Simulation summary

crystal & symmetry & method & result \\
\hline
monoclinic SrPb$_{2}$O$_{2}$Cl$_{2}$ & C2/m & r2SCAN+rVV10 & electron mass within layers 0.53 m_e; electron density of states mass 0.95 m_e; effective density of conduction states at 300 K 2.3e+19 per cm³; distance to the next conduction band 0.23 eV; hole mass 3.2 m_e; hole mass within layers 7.8 m_e \\
FeSb2O3Br2 & P-1 & r2SCAN+U+rVV10 & electron mass within layers 0.60 m_e; electron density of states mass 1.7 m_e; effective density of conduction states at 300 K 5.4e+19 per cm³; distance to the next conduction band of its spin 0.11 eV; hole mass 11 m_e; hole mass within layers 12 m_e \\
monoclinic GeSi$_{2}$As$_{3}$ & C2/m & r2SCAN+rVV10 & electron mass within layers 0.30 m_e; electron density of states mass 0.91 m_e; effective density of conduction states at 300 K 2.2e+19 per cm³; distance to the next conduction band 0.59 eV; hole mass 0.54 m_e; hole mass within layers 0.76 m_e \\
monoclinic Cu$_{2}$TiF$_{8}$ & C2/m & r2SCAN+rVV10 & electron mass within layers 36 m_e; electron density of states mass 22 m_e; effective density of conduction states at 300 K 2.6e+21 per cm³; distance to the next conduction band of its spin 0.12 eV; hole density of states mass 33 m_e; effective density of valence states at 300 K 4.7e+21 per cm³ \\
C22H18CoN2O10 & P-1 & r2SCAN+rVV10 & electron mass within layers 8.3 m_e; electron density of states mass 5.8 m_e; effective density of conduction states at 300 K 3.5e+20 per cm³; distance to the next conduction band of its spin 0.23 eV; distance to the conduction bottom of the other spin 0.01 eV; hole mass 4.4 m_e \\
C4H15NO12Si5 & P21 & r2SCAN+rVV10 & electron mass within layers 0.56 m_e; electron density of states mass 0.56 m_e; effective density of conduction states at 300 K 1.1e+19 per cm³; distance to the next conduction band 0.91 eV; hole mass 32 m_e; hole mass within layers 34 m_e \\
monoclinic InBr$_{2}$Cl & Cm & r2SCAN+rVV10 & electron mass within layers 0.48 m_e; electron density of states mass 0.43 m_e; effective density of conduction states at 300 K 7.2e+18 per cm³; distance to the next conduction band 0.52 eV; hole mass 2.7 m_e; hole mass within layers 1.9 m_e \\
Sn2(SO4)3 & P-1 & r2SCAN & electron mass within layers 2.2 m_e; electron density of states mass 4.1 m_e; effective density of conduction states at 300 K 2.1e+20 per cm³; distance to the next conduction band 0.10 eV; hole mass 2.5 m_e; hole mass within layers 1.7 m_e \\
RbTaOBr2Cl2 & C2 & r2SCAN+rVV10 & electron mass within layers 1.8 m_e; electron density of states mass 4.2 m_e; effective density of conduction states at 300 K 2.1e+20 per cm³; distance to the next conduction band 0.33 eV; hole mass 1.5 m_e; hole mass within layers 1.2 m_e \\
triclinic AuGaI$_{2}$Br$_{2}$ & P1 & r2SCAN+rVV10 & electron mass within layers 0.69 m_e; electron density of states mass 0.70 m_e; effective density of conduction states at 300 K 1.5e+19 per cm³; distance to the next conduction band 0.87 eV; hole mass 1.6 m_e; hole mass within layers 1.5 m_e \\
monoclinic Ag(C$_{8}$H$_{6}$ON$_{4}$S)(PF$_{6}$) & Cm & r2SCAN+rVV10 & electron mass within layers 2.1 m_e; electron density of states mass 5.3 m_e; effective density of conduction states at 300 K 3e+20 per cm³; distance to the next conduction band 0.36 eV; hole mass 1.9 m_e; hole mass within layers 1.3 m_e \\
monoclinic Ag$_{2}$SbBr$_{5}$ & Cm & r2SCAN+rVV10 & electron mass within layers 0.66 m_e; electron density of states mass 0.85 m_e; effective density of conduction states at 300 K 2e+19 per cm³; distance to the next conduction band 0.73 eV; hole mass 2.1 m_e; hole mass within layers 1.6 m_e \\